Calculations on the (130) surface of KLu2CuSe4 [Cmcm] with r²SCAN+rVV10 yield a surface energy γ of 0.6 J m⁻².
Calculations on the (101̄2) surface of La₃AgSnS₇ [P6₃] with r²SCAN+rVV10 yield a surface energy γ of 0.8 J m⁻².
Calculations on the (010) surface of SrAlO(BO₃) [Pccn] (top layer O, then Sr, O and B) with r²SCAN yield a surface energy γ of 0.4 J m⁻².
With RPBE, we obtain for the (001) surface of In₅Sn₆ [C2/m] (remark: perhaps lowered by a distortion) a surface energy γ of 0.2 J m⁻².
With r²SCAN, we obtain for the (100) surface of CdAlSiAs₃ [P2₁] a surface energy γ of 0.6 J m⁻².
Calculations on the (0001) surface of V₃N₂ [R3̄c] (thickness t = 7.1 Å) with PET-OMAD-S (machine-learned potential) yield a surface energy γ of 3.0 J m⁻².
With r²SCAN, we obtain for the (0001) surface of ordered Al₂CSe₀.₅S₀.₅ [P3m1] a surface energy γ of 0.0 J m⁻².
With r²SCAN+rVV10, we obtain for the (012) surface of Sr6Ge5N2 [Pmmn] a surface energy γ of 0.9 J m⁻².
With r²SCAN, we obtain for the (112̄0) surface of LiGaGeO₄ [R3] a surface energy γ of 1.3 J m⁻².
With r²SCAN, we obtain for the (101) surface of Pb₄La₄Ti₇O₂₄ [I4/mmm] a surface energy γ of 1.0 J m⁻².
Calculations on the (110) surface of Ag₅Al₂ [I4/mmm] (thickness t = 10.8 Å) with r²SCAN+D3(BJ)-ATM yield a surface energy γ of 1.2 J m⁻².
Calculations on the (021) surface of La₃SnSi [Cmmm] with r²SCAN yield a surface energy γ of 0.9 J m⁻².
With r²SCAN, we obtain for the (101̄2) surface of CaSc₂S₃ [P3̄m1] (top layer ScS, then CaS) a surface energy γ of 0.6 J m⁻².
With r²SCAN+rVV10, we obtain for the (110) surface of TlBi₇O₈Cl₈ [P4mm] a surface energy γ of 1.0 J m⁻².
With r²SCAN, we obtain for the (10-14) surface of LiErSe2 [R-3m] (ending in LiErSe2 over LiErSe2) a surface energy γ of 0.5 J m⁻².
Calculations on the (100) surface of aluminium antimonide (AlSb) [P4₂/mnm] (thickness t = 11.2 Å) with GGA-PBEsol yield a surface energy γ of 0.4 J m⁻².
Calculations on the (110) surface of Ni₅Cu [P4/mmm] (thickness t = 3.5 Å) with HSE (remark: doubtful: it includes the strain energy of another functional's geometry) yield a surface energy γ of 1.4 J m⁻².
Calculations on the (111) surface of TaMoO₄ [Cmmm] (top layer 2 O, then TaMo) with r²SCAN+U yield a surface energy γ of 1.5 J m⁻².
Calculations on the (100) surface of CaMg₇O₈ [Fm3̄m] with r²SCAN yield a surface energy γ of 0.9 J m⁻².
With r²SCAN, we obtain for the (110) surface of Mg₆Ge₂Si [Immm] (top layer 3 Mg, then Ge₂Si) a surface energy γ of 0.7 J m⁻².
With r²SCAN+rVV10, we obtain for the (110) surface of MgZn₂Te₃ [Cmc2₁] a surface energy γ of 0.4 J m⁻².
Calculations on the (312̄) surface of Nb₅Mo₅Si₆ [Cm] with r²SCAN yield a surface energy γ of 2.4 J m⁻².
Calculations on the (101) surface of NbCoB₂ [Pnma] (top layer 2 Co, then 2 B) with r²SCAN yield a surface energy γ of 3.2 J m⁻².
With r²SCAN, we obtain for the (100) surface of ordered Hf₀.₅Ti₂.₅N₂ [C2/m] a surface energy γ of 1.7 J m⁻².